First-principles data

Formula  Symmetry  Theory  Bulk modulus B0 [GPa]
Ga2Al2As3Sb  R3m  PET-OMAD-S (machine-learned potential)  59
Hf2AlGe3  Amm2  r2SCAN  121
Mg4Ga2N  I41/amd  r2SCAN  74
MoVCu2Ge4  P4mm  PBEsol  158
CsNd2Ag3Te5  Cmcm  r2SCAN+rVV10  37
Cs3Fe3(BO3)4  P-43m  r2SCAN+U  65
SrCu2PdO4  Ama2  r2SCAN+U  159
HfGe  Pnma  r2SCAN  137